Computed values

AgSbSe₂ (silver antimony diselenide) [R-3m]
functional: DFT (r2SCAN)
unit cell volume (hexagonal axes, Z = 3): 286.2 Å³

CoPd₃Pt₃ [R3m]
functional: DFT-PBEsol
unit cell volume (hexagonal axes, 21 atoms): 299.6 Å³
volume per atom: 14.27 Å³

CoAl2 [I4/mmm]
functional: PET-OMat-S (machine-learned potential)
volume of the unit cell: 77.67 Å³
number of atoms in the cell: 6
volume per atom: 12.95 Å³

NF₃ (trifluoramine) [I-43d]
functional: r2SCAN+rVV10
cell volume (Z = 16): 903.7 Å³

Pb₂TiSnO₆ [Amm2]
functional: DFT-PBEsol
conventional cell volume (Z = 2): 262.1 Å³

ordered Mg₀.₅Cd₀.₅Cl₂ [C2/m]
functional: PBE+D3(BJ)
cell volume V: 281.5 Å³
number of atoms in the cell: 12

KIn(TeO₃)₂ [Pnma]
functional: B3LYP
unit-cell volume: 705.2 Å³
number of formula units Z: 4
volume per atom: 17.63 Å³

3R-calcium disilicide
functional: DFT-PBEsol
cell volume V (hexagonal axes, 9 atoms): 196.9 Å³

SrTi₄N₆ [Cmcm]
functional: DFT (r2SCAN)
unit cell volume: 484.0 Å³
number of formula units Z: 4

BaSi (barium monosilicide) [Cmcm]
functional: DFT-PBEsol
unit cell volume: 240.3 Å³
number of atoms in the cell: 8
volume per atom: 30.03 Å³

ordered ZrPTe₀.₅Se₀.₅ [Imm2]
functional: hybrid DFT (HSE06)
volume of the unit cell (12 atoms): 241.4 Å³

Sn5Si3 [P-43m]
functional: PW91
unit cell volume: 239.5 Å³
number of formula units Z: 1

ordered Mo₀.₅W₀.₅Ru₂Ni₂ [Amm2]
functional: hybrid DFT (HSE06)
unit cell volume: 252.6 Å³
number of atoms in the cell: 20

La2Si2O7 [Fd-3m]
functional: DFT (r2SCAN)
volume of the conventional unit cell (Z = 8): 997.4 Å³
volume per atom: 11.33 Å³

TiTcRuSb [P4/nmm]
functional: r2SCAN+rVV10
unit-cell volume: 122.4 Å³
number of atoms in the cell: 8

ordered Sr₀.₅Ba₀.₅PbS₃ [I-42m]
functional: PET-OMAD-S (machine-learned potential)
unit cell volume: 558.6 Å³
number of atoms in the cell: 20